{"formula": "tetragonal TiVC", "sg": "No. 122", "xc": "r²SCAN", "bulk modulus [GPa]": 219}
{"formula": "orthorhombic TiTa₂B₃", "sg": "No. 63", "xc": "r2SCAN+D4", "bulk modulus [GPa]": 277}
{"formula": "triclinic Na₂YAuI₅Br", "sg": "No. 1", "xc": "GGA-PBEsol", "bulk modulus [GPa]": 12}
{"formula": "Hf15TaGe16", "sg": "Cm", "xc": "r²SCAN", "bulk modulus [GPa]": 139}
{"formula": "hexagonal LaFe₂H₆", "sg": "No. 191", "xc": "r²SCAN", "bulk modulus [GPa]": 96}
{"formula": "PrPdIn", "sg": "P-62m", "xc": "r²SCAN", "bulk modulus [GPa]": 85}
{"formula": "hexagonal NaBaBi", "sg": "No. 189", "xc": "r2SCAN+rVV10", "bulk modulus [GPa]": 27}
{"formula": "monoclinic Ba₂Ag₂Al", "sg": "No. 15", "xc": "r²SCAN", "bulk modulus [GPa]": 29}
{"formula": "LaTeCl", "sg": "P4/nmm", "xc": "r²SCAN", "bulk modulus [GPa]": 59}
{"formula": "monoclinic La₂Cl₅", "sg": "No. 11", "xc": "r2SCAN+rVV10", "bulk modulus [GPa]": 34}
{"formula": "orthorhombic C₄H₄N₆S₄Zn", "sg": "No. 19", "xc": "r2SCAN+rVV10", "bulk modulus [GPa]": 18}
{"formula": "orthorhombic BiInTe", "sg": "No. 62", "xc": "r2SCAN+rVV10", "bulk modulus [GPa]": 25}